r2SCAN run on Cu2HgGeSe2S2 (C2) finished: bulk modulus = 69 GPa
r2SCAN+rVV10 run on cubic RhSi(110)/cubic BP(110) finished: shortest interfacial contact distance = 1.95 Å, potential step due to the interface dipole = -0.47 eV
r2SCAN run on Ba3Ag2Sn2 (C2/m) finished: elastic stiffness C11 = 49.1 GPa, elastic stiffness C12 = 24.7 GPa, elastic stiffness C13 = 19.4 GPa, elastic stiffness C22 = 44.9 GPa, elastic stiffness C23 = 23.7 GPa, elastic stiffness C33 = 53.7 GPa
r2SCAN+U run on MnSeO4 (Cmcm) finished: minimum Se–O interatomic distance = 1.63 Å, minimum Mn–O interatomic distance = 2.10 Å
r2SCAN run on Hf4Rh12P (Im-3m) finished: N(E_F) = 0.74 per eV per atom
r2SCAN run on V4W3Al (Pmmm) finished: net magnetic moment μ = 0.00 μB/atom
r2SCAN run on LaZn2Si2 (I4/mmm) finished: worst-axis resistivity scaling figure of merit ρ_0 × λ = 24.6 ×10⁻¹⁶ Ω m²
HSE06 + spin-orbit coupling run on Ba2PdH4 (Pnma), p-type conduction finished: peak τ-scaled power factor σS²/τ at 300 K = 15 ×10¹⁰ W/(m K² s), peak τ-scaled power factor σS²/τ at 600 K = 25 ×10¹⁰ W/(m K² s), peak τ-scaled power factor σS²/τ at 900 K = 29 ×10¹⁰ W/(m K² s)
r2SCAN run on Y3Sc4Pd4 (Immm) finished: unscreened Drude plasma energy = 2.19 eV, smallest principal Drude plasma energy ħω_p = 1.41 eV, lowest plasmon energy = 12.16 eV, plasmonic figure of merit −ε′/ε″ at 633 nm = 0.17, opaque-surface solar absorptance α_sol = 46 %, T_lum (film thickness 10 nm) = 33 %
r2SCAN run on NaPdH2 (P4/mmm) finished: PDOS(E_F) of palladium 4d orbitals per eV per atom of Pd = 0.19, PDOS(E_F) of hydrogen 1s orbitals per eV per atom of H = 0.078
PBEsol run on Cr2MoVO6 (R3), Sb substituting for Cr (site 2 of 2), 1 in 8 finished: average DOS within approximately ±0.4 eV of the Fermi level = 0.359 states/eV per atom, spin polarization around the Fermi energy = -59.61 %, total spin moment per cell = 1.004 μB, largest local spin magnetic moment μ_spin = 1.997 μB
r2SCAN run on SrPdSb (Pnma) finished: ΔH_f = -0.99 eV atom⁻¹
rVV10 run on Cu2SnCl6 (R3), +3% biaxial (0001) strain at constant perpendicular cell length finished: lowest Γ-point phonon frequency excluding acoustic modes (imaginary reported as negative) = 58.75 1/cm
HSE06 run on Ba8Zn7Mo(CO3)8F16 (Pm) finished: calculated E_gap = 2.12 eV
r2SCAN with HSE06 band edges run on Ag3BiS3 (P21/c), S vacancy, site 4e at 0.44 0.66 0.6, in the growth that favours it most (remark: further charges may be stable) finished: E_f(q = +2, E_F = E_VBM) = -0.02 eV, E_f(q = 0, E_F = E_VBM) = 1.27 eV, E_f(q = -1, E_F = E_VBM) = 2.94 eV, E_f(q = -2, E_F = E_VBM) = 4.32 eV
r2SCAN+rVV10 run on CdTe0.629S0.371 (F-43m), configurationally random alloy finished: mean atomic volume = 30.7 Å³/atom